DFT results

Compound & Symmetry & Method & Result \\
\hline
Cu$_{2}$La$_{4}$O$_{4}$Se$_{3}$ & I4/mmm, No. 139 & r²SCAN+rVV10 & unit cell volume 489.6 Å³; number of formula units Z 2; volume per atom 18.83 Å³ \\
ε-TiH2 & I4/mmm & PBEsol & unit cell volume (Z = 2) 41.75 Å³ \\
CuNbSi$_{2}$ & P4/nmm, No. 129 & r2SCAN & unit cell volume 111.7 Å³; number of formula units Z 2 \\
GaFe$_{2}$ & P-3m1, No. 164 & HSE06 & unit cell volume (Z = 1) 38.58 Å³ \\